Calculated properties

According to HSE, NbTlH₂Cl₈ in No. 2 has a theoretical E_g^dir of 3.16 eV, a theoretical E_gap with SO coupling of 3.02 eV and a theoretical minimum direct band gap with spin-orbit coupling of 3.14 eV. According to HSE, K2InUBr6 in C2/m has a theoretical E_g^dir of 2.85 eV.